Simulation summary

[r2SCAN+rVV10] Li2PbTcCl8 (P-1): unit cell volume (Z = 1) = 290.0 Å³
[r2SCAN meta-GGA] BaLaMgRuO6 (F-43m): unit cell volume = 503.2 Å³, number of formula units Z = 4, volume per atom = 12.58 Å³
[SevenNet-0 (machine-learned potential)] rhombohedral SrPbHfZrO6 (R3m): unit cell volume (hexagonal axes, 30 atoms) = 442.2 Å³
[DFT (PBE)] SrNi5As3 (Cmcm): unit cell volume = 552.6 Å³, number of atoms in the cell = 36
[r2SCAN meta-GGA] orthorhombic LiBaAlAs2 (Fddd): unit cell volume = 1888 Å³, number of formula units Z = 16
[r2SCAN meta-GGA] monoclinic Rb(O2)3 (C2/c): unit cell volume = 428.1 Å³, number of formula units Z = 4
[DFT (PBEsol)] tetragonal CsRbOsO4 (I-4): unit cell volume = 368.4 Å³, number of atoms in the cell = 14
[MACE-MPA-0 (machine-learned potential)] trigonal ordered In0.75Ga0.25P0.5As0.5 (P3m1): unit cell volume (8 atoms) = 213.9 Å³
[r2SCAN meta-GGA] Ba2GeSiP4 (P1): unit cell volume = 209.8 Å³, number of formula units Z = 1
[HSE06 hybrid DFT] tetragonal Y4AgZn (P4/mmm): unit cell volume (6 atoms) = 164.8 Å³
[r2SCAN meta-GGA] rhombohedral In4Al2N3AsP2 (R3): unit cell volume (hexagonal axes, 36 atoms) = 668.3 Å³
[PBEsol+D3(BJ)] monoclinic Mg4S2SeTe (Pm): unit cell volume = 203.3 Å³, number of formula units Z = 1
[r2SCAN meta-GGA] orthorhombic MnFe3Ni2Ge2 (Fmmm): unit cell volume (Z = 4) = 384.9 Å³
[r2SCAN meta-GGA] NiO (P63/mmc): unit cell volume = 36.40 Å³, number of atoms in the cell = 4
[EAM (force field)] orthorhombic AlMo5 (Cmmm): unit cell volume = 191.5 Å³, number of formula units Z = 2
[r2SCAN+rVV10] orthorhombic Sr3CuAg2 (Pnma): unit cell volume = 726.5 Å³, number of atoms in the cell = 24, volume per atom = 30.27 Å³